PET-MAD-S 1.6 (machine-learned potential) gives orthorhombic In3GaSe4 (Cmmm, #65) a volume of the conventional unit cell (16 atoms) of 393.9 Å³.